Q: What does HISS give for Pb3C in Cmme?
A: The volume of the unit cell is 409.7 Å³ and the number of formula units Z is 4.

Q: What does HSE06 hybrid DFT give for orthorhombic silver hexathiohypodiphosphate in Imm2?
A: The cell volume V (12 atoms) is 260.7 Å³.

Task: estimate the r2SCAN+U result for CrVBO7 in P1.
Answer: unit cell volume (10 atoms) 162.0 Å³

Q: What does DFT (PBEsol) give for epsilon-elemental iron?
A: The cell volume V is 19.63 Å³ and the number of atoms in the cell is 2.

Q: What does r2SCAN+U give for trigonal VPO3 in P-31c?
A: The conventional cell volume (20 atoms) is 227.4 Å³ and the volume per atom is 11.37 Å³.

Q: What does DFT (PBEsol) give for Ba2LaNbO6 in C2/m?
A: The cell volume (Z = 2) is 316.3 Å³.

Q: What does r2SCAN+U give for V2SiO5 in Fddd?
A: The volume of the conventional unit cell is 718.1 Å³ and the number of formula units Z is 8.

Task: estimate the DFT (PBEsol) result for cubic GaCu3 in Pm-3m.
Answer: volume of the conventional unit cell (4 atoms) 48.19 Å³ and volume per atom 12.05 Å³

Q: What does DFT (PBEsol) give for orthorhombic ordered Ge0.25Si0.75 in Fmm2?
A: The volume of the conventional unit cell (16 atoms) is 348.7 Å³.

Task: estimate the PBE+D3(BJ) result for brucite MgH2O2 in P-3m1.
Answer: unit cell volume (5 atoms) 39.83 Å³

Q: What does rev-vdW-DF2 give for monoclinic ordered TiSi0.75Ge0.25 in P2/m?
A: The unit cell volume (8 atoms) is 120.5 Å³.

Q: What does DFT (PBEsol) give for LaLuSi2 in Amm2?
A: The unit cell volume is 178.3 Å³ and the number of formula units Z is 2.

Task: estimate the r2SCAN meta-GGA result for trigonal Al2W3HfC2 in P3m1.
Answer: unit cell volume 110.9 Å³ and number of formula units Z 1

Q: What does DFT (PBE) give for trigonal YLa in P3m1?
A: The conventional cell volume (Z = 2) is 139.0 Å³.

Q: What does BLYP+D3 give for monoclinic LaMg4NaSb4 in P2/m?
A: The unit cell volume (10 atoms) is 288.5 Å³.

Task: estimate the r2SCAN meta-GGA result for tetragonal V4SrCs2O12 in P4/mmm.
Answer: unit cell volume (19 atoms) 353.8 Å³ and volume per atom 18.62 Å³

Task: estimate the r2SCAN+U result for MnF3 in P21/c.
Answer: cell volume (16 atoms) 207.5 Å³

Task: estimate the DFT (PBE) result for rhombohedral CrW4 in R-3m.
Answer: unit cell volume (hexagonal axes, Z = 3) 230.3 Å³

Q: What does WC give for hexagonal MgNi4Ge in P-6m2?
A: The unit-cell volume is 71.07 Å³, the number of atoms in the cell is 6 and the volume per atom is 11.85 Å³.

Task: estimate the DFT (PBEsol) result for hexagonal tantalum mononitride in P-62m.
Answer: unit cell volume 67.14 Å³ and number of atoms in the cell 6

Task: estimate the LAK result for rock-salt TiN in Fm-3m.
Answer: unit cell volume 78.32 Å³ and number of formula units Z 4

Q: What does r2SCAN+rVV10 give for tetragonal Be4CdTe5 in P-4m2?
A: The conventional cell volume is 491.8 Å³ and the number of atoms in the cell is 20.

Q: What does rigid-ion Morse (force field) give for thortveitite (scandium pyrosilicate) in C2/m?
A: The unit cell volume is 256.5 Å³, the number of atoms in the cell is 22 and the volume per atom is 11.66 Å³.

Task: estimate the r2SCAN+rVV10 result for trigonal ordered SnS0.5Se1.5 in P3m1.
Answer: volume of the unit cell 146.1 Å³ and number of atoms in the cell 6

Task: estimate the r2SCAN meta-GGA result for triclinic MoV7Ca12O32 in P1.
Answer: unit-cell volume (Z = 1) 663.5 Å³

Task: estimate the DFT (PBEsol) result for tetragonal Pd3MnFe4 in P4/mmm.
Answer: unit cell volume (8 atoms) 103.7 Å³

Q: What does DFT (PBEsol) give for zircon-type scandium orthoarsenate in I41/amd?
A: The unit cell volume is 279.4 Å³ and the number of atoms in the cell is 24.

Task: estimate the r2SCAN+rVV10 result for monoclinic ZnPb2I6 in Pm.
Answer: volume of the unit cell 369.5 Å³, number of atoms in the cell 9 and volume per atom 41.06 Å³

Task: estimate the PBE+D3 result for rhombohedral GaInSe2 in R3m.
Answer: cell volume V (hexagonal axes) 330.2 Å³ and number of formula units Z 3

Q: What does r2SCAN meta-GGA give for orthorhombic Li3Rb2F5 in Ibam?
A: The cell volume is 665.6 Å³ and the number of formula units Z is 4.

Q: What does r2SCAN meta-GGA give for ReCoOs2 in Cmcm?
A: The conventional cell volume (16 atoms) is 210.7 Å³ and the volume per atom is 13.17 Å³.

Q: What does r2SCAN+rVV10 give for monoclinic Bi3LiO3SICl in P21/m?
A: The unit cell volume is 400.6 Å³ and the number of formula units Z is 2.